Simulation summary

Zn4SeS3 in P-43m, at 300 K; r2SCAN; median MFP of heat-carrying phonons: 320 nm; median heat-carrier speed: 2.8 km s⁻¹; median lifetime of heat-carrying phonons: 86 ps
Hf2Te3 in P21/m; r²SCAN+rVV10; interband ε2 at 0.5 eV: 49; interband ε2 at 0.75 eV: 36; interband ε2 at 1 eV: 22; interband ε2 at 1.25 eV: 8.8; interband ε2 at 1.5 eV: 6.6; interband ε2 at 2 eV: 8.9
CrMnIrSi in F-43m; r2SCAN; shear modulus G: 97.5 GPa; Young's modulus: 252 GPa; Poisson's ratio: 0.29; density ρ: 10.6 g/cm3; bulk modulus (K): 201 GPa; elastic anisotropy (universal index): 0.54
orthorhombic Zr3Ta in Cmcm; r2SCAN; product of resistivity and electron mean free path along the least favourable axis: 16.1 ×10⁻¹⁶ Ω m²
triclinic C18H14O2Se2 in P-1, ε_biax = +1.5% in the (010) plane; r²SCAN+D3(BJ); lattice parameter a: 3.918 Å; unit-cell edge length b: 9.998 Å; c-axis length: 10.95 Å; density ρ: 1.780 g/cm3; average nearest-neighbor distance ⟨dNN⟩: 1.174 Å; smallest first-neighbour distance of carbon: 1.083 Å
monoclinic Ag2SiTe3 in Cc, tellurium vacancy (V_Te), Wyckoff position 4a (0.39, 0.42, 0.11); r²SCAN+rVV10 with HSE06 band edges; number of unpaired electrons in the 0 charge state: 0.00; number of unpaired electrons in the -1 charge state: 1
orthorhombic Y3Mg4Rh4 in Immm; r2SCAN; EFG tensor eigenvalue Vzz for Mg: -0.94 ×10²¹ V/m²; EFG asymmetry (Mg): 0.39; magnitude of e²qQ/h at the Mg site: 4.53 MHz; frequency of the uppermost Mg NQR line: 1.32 MHz
monoclinic Zr3Sn2Se8 in C2/m, antisite tin on the selenium sublattice (Sn_Se), most favourable growth environment for this defect, position 4i, (x, y, z) = (0.11, 0, 0.4); r²SCAN+rVV10 with HSE06 band edges (remark: further charges may be stable); energy of defect formation with the Fermi level at the gap centre: 2.51 eV
orthorhombic ordered In0.5Al0.5P0.5Sb0.5 in Pmm2; B3LYP; calculated band gap: 1.08 eV
hexagonal V3N in P6_322, fixed Fe3N cell; PET-OMat-S (machine-learned potential); lowest q = 0 optical phonon frequency ν_opt (minus sign if imaginary): -69.83 cm⁻¹
Ga7AlTeSe7 in P3m1, at 2 GPa; evGW0@PBEsol; calculated band gap: 1.33 eV
Ba5SrAs4 in Immm; r²SCAN+rVV10; volume: 40.9 Å³ per atom